Computed values

BH₁₂N₄Na [Cc]
functional: DFT-r2SCAN
remark: has imaginary modes; without LO-TO splitting
highest optical phonon frequency at Γ: 3500 cm⁻¹

CaF₆FeIn [P312]
functional: DFT-PBEsol
remark: without LO-TO splitting
highest optical phonon frequency at Γ: 451 cm⁻¹